Crystal, Space group, System, Functional, Remark, Result
trigonal FrKNaSb, P-3m1, -, r2SCAN+rVV10, -, conduction-band effective mass parallel to the ab plane 0.14 m_e; electron effective mass along c 0.19 m_e
monoclinic Pd2TiO6, P2/m, -, r2SCANh, -, E_f -1.36 eV per atom
hexagonal LaTaSi3, P63/mmc, (20-21) surface, DFT (r2SCAN), -, surface energy γ 1.56 J m⁻²
orthorhombic EuAl2S4, Cccm, -, DFT (r2SCAN), -, site-projected magnetic moment of Eu 6.90 Bohr magnetons
orthorhombic LaIrIn2, Cmcm, -, TM, -, mean density of states in a window of roughly ±0.2 eV centred on E_F 0.626 states/eV per atom
orthorhombic YNbRh2Bi2, Pmn21, -, DFT (r2SCAN), -, effective mass of holes in the a direction 0.33 m_e; hole effective mass along the c axis 0.65 m_e; hole effective mass along the b axis 16 m_e
Pm-3m NbRh3(110) on P63/mmc BN(0001), -, -, r2SCAN+rVV10, this method failed a lab check: work of separation, work of separation W_sep 0.813 J m⁻²
Nb2NiIr5, Amm2, -, DFT (r2SCAN), -, ω_p 3.71 eV; √⟨v_F²⟩ 3.81 ×10⁵ m/s; λ × ρ_0 15.8 ×10⁻¹⁶ Ω m²; plasma frequency along the direction where it is lowest 3.27 eV; highest plasma frequency ω_p in any direction 4.11 eV; ρλ along the most favorable axis 13.2 ×10⁻¹⁶ Ω m²